* BaHfSe3 in P-1: PBEsol volume of the conventional unit cell (10 atoms) 274.7 Å³, volume per atom 27.47 Å³
* Pt in Fm-3m, cubic: PBE unit cell volume (4 atoms) 62.56 Å³
* CrZr4N5 in Immm, orthorhombic: PBEsol volume of the conventional unit cell (20 atoms) 224.9 Å³
* Na2AgCuSe2 in P-6m2: HSE06 cell volume V 130.6 Å³, number of formula units Z 1, volume per atom 21.77 Å³
* BiSc8SbTe6 in Immm, orthorhombic: r2SCAN cell volume (32 atoms) 826.5 Å³, volume per atom 25.83 Å³
* MnF in R-3m, rhombohedral: r2SCAN+U unit cell volume (hexagonal axes) 173.0 Å³, number of atoms in the cell 12, volume per atom 14.42 Å³
* Ni2CoFe2 in I4mm, tetragonal: EAM (force field) unit cell volume 112.3 Å³, number of formula units Z 2
* Na2Li3CuO4 in C2/m: r2SCAN cell volume V (20 atoms) 218.0 Å³
* Na3Ga3(TeO6)(AsO4)2 in P321: PBEsol cell volume (23 atoms) 296.9 Å³, volume per atom 12.91 Å³
* Sn3Nb4Sc4Ge in I4mm, tetragonal: PET-OMat-S (machine-learned potential) cell volume V 508.5 Å³, number of formula units Z 2
* CdPo in F-43m, cubic: HSE06 cell volume V (8 atoms) 308.4 Å³
* Zr3S2Se4 in R3, rhombohedral: GFN1-xTB (tight binding) (remark: doubtful: it relaxed to a cell whose proportions differ from the given one's by over 8%) unit-cell volume (hexagonal axes, 27 atoms) 635.0 Å³
* OsSi4As3P in P1, triclinic: r2SCAN unit cell volume (Z = 1) 165.5 Å³, volume per atom 18.39 Å³
* Ga3B3As4Sb2 in P3m1: HSE06 unit-cell volume (Z = 1) 235.3 Å³
* PbSn3Se2Te2 in Fmm2, orthorhombic: PET-OMat-S (machine-learned potential) volume of the unit cell (Z = 4) 1020 Å³
* Nb2TaC3 in I4/mmm, tetragonal: PBE cell volume 135.1 Å³, number of formula units Z 2
* CoMg2Y3Si3 in Amm2, orthorhombic: r2SCAN unit cell volume (Z = 2) 356.8 Å³
* HgMgSe2 in Pmn2_1, orthorhombic: r2SCAN+rVV10 unit cell volume 219.4 Å³, number of atoms in the cell 8
* CuZnO2 in Cmmm: r2SCAN+U unit cell volume (Z = 4) 154.4 Å³
* Al2Ir3Sc in P4/mmm, tetragonal: r2SCAN unit-cell volume 86.64 Å³, number of formula units Z 1
* InAu2 in Cmcm, orthorhombic: HSE06 volume of the conventional unit cell (Z = 4) 235.2 Å³
* MnO in R-3m, rhombohedral: PBEsol volume of the conventional unit cell (hexagonal axes, 6 atoms) 62.35 Å³
* CdSrO2 in Pnma, orthorhombic: SCAN+rVV10 cell volume V 241.0 Å³, number of formula units Z 4, volume per atom 15.06 Å³
* GaTa3Si in Cmmm, orthorhombic: r2SCAN cell volume V 320.0 Å³, number of formula units Z 4, volume per atom 16.00 Å³
* B2 AlRu in Pm-3m: PBE unit-cell volume 27.09 Å³, number of formula units Z 1, volume per atom 13.54 Å³
* Zn3Cd2MgSe6 in P31m, trigonal: LDA unit cell volume (Z = 1) 287.2 Å³
* As2TeO8 in Cc, monoclinic: r2SCAN+rVV10 unit cell volume 521.8 Å³, number of formula units Z 4
* Ta3SnS6 in P6_3/mcm, hexagonal: r2SCAN cell volume (20 atoms) 423.6 Å³
* Co23Zr6 in Fm-3m, cubic: r2SCAN conventional cell volume (116 atoms) 1514 Å³
* NiCaSi2O6 clinopyroxene: r2SCAN+U cell volume V (40 atoms) 437.2 Å³, volume per atom 10.93 Å³
* In12AuLa4 in Im-3m, cubic: r2SCAN cell volume V 898.3 Å³, number of atoms in the cell 34
* AlCuAgSc in F-43m, cubic: LAK volume of the conventional unit cell (Z = 4) 271.5 Å³, volume per atom 16.97 Å³